DFT results

r²SCAN gives the (100) surface of CaWO4 (I41/amd) (ending in O over CaWO2) a surface energy of 0.42 J/m².
r²SCAN gives La2GdMg3Rh2Pt (Amm2) a volume of 22.2 Å³ per atom.
PET-OMAD-S+D3(BJ) (machine-learned potential) predicts that Cd5S3Te2 (I-4m2) has a formation energy of -0.48 eV per atom.
HSE06 with spin–orbit coupling predicts that Ba4SbPO (I4mm) has a undoped conductivity over relaxation time (a, 600 K) of 0.00012 ×10¹⁸ per Ω m s, a undoped conductivity over relaxation time (a, 900 K) of 0.0071 ×10¹⁸ per Ω m s, a undoped conductivity over relaxation time (c, 600 K) of 2.6e-05 ×10¹⁸ per Ω m s and a undoped conductivity over relaxation time (c, 900 K) of 0.0014 ×10¹⁸ per Ω m s.
r²SCAN predicts that CaAu2Ga (Pnma) has a bulk modulus of 78 GPa.
r²SCAN+rVV10 with HSE06 band edges predicts that the rhombohedral GeTe(11-20)/TiO₂(110) [P4₂/mnm] heterojunction has a valence offset (film less substrate) of 3.09 eV and a conduction offset (film less substrate) of 0.42 eV.
r²SCAN+rVV10 with HSE06 band edges predicts that the Gd₃BiO₃(100)/Ge(110) heterojunction, lattice match 3 (remark: 4f levels left out) has a valence offset (film less substrate) of 0.895 eV and a conduction offset (film less substrate) of 0.845 eV.
r²SCAN predicts that InAgS₂ (R3m) has an electrons per atom (filled shells, Ag 4d) of 9.9, a band centre from the valence band top (filled shells, Ag 4d) of -2.91 eV, an electrons per atom (filled shells, In 5s) of 0.9, a band centre from the valence band top (filled shells, In 5s) of -6.08 eV, an electrons per atom (filled shells, In 5p) of 1.6 and an electrons per atom (filled shells, S 3p) of 4.8.